Simulation summary

| Crystal | Symmetry | Theory | Result |
|---|---|---|---|
| double perovskite Sr2CrOsO6 | R-3, #148 | PBE+U | cell volume (hexagonal axes) 366.3 Å³; number of atoms in the cell 30 |
| BiSbSe3 | R3m, #160 | PBE+D3(BJ) | unit cell volume (hexagonal axes, 15 atoms) 406.7 Å³; volume per atom 27.11 Å³ |
| La2MgMoO6 | P-1, #2 | r2SCAN | unit cell volume 125.8 Å³; number of atoms in the cell 10; volume per atom 12.58 Å³ |
| KHfO3 | C2/c, #15 | SevenNet-l3i5 (machine-learned potential) | volume of the conventional unit cell 689.0 Å³; number of atoms in the cell 40 |
| HfTi3Si2C6 | P3m1, #156 | r2SCAN | volume of the conventional unit cell 151.6 Å³; number of formula units Z 1; volume per atom 12.63 Å³ |
| AgGaSe2O8 | C2/m, #12 | HSE06 | cell volume 339.7 Å³; number of formula units Z 2; volume per atom 14.15 Å³ |
| TaNbC2 | R-3m, #166 | PET-OMat-S (machine-learned potential) | cell volume V (hexagonal axes) 136.0 Å³; number of atoms in the cell 12 |
| PtNiSi4 | R-3m, #166 | HSE06 | cell volume V (hexagonal axes) 260.7 Å³; number of atoms in the cell 18 |